DFT results

[r2SCAN, by a search for non-collinear orders] tetragonal Mn2CuGa [P4/mmm]: total magnetic moment allowing for noncollinear order = 0.00 μB per formula unit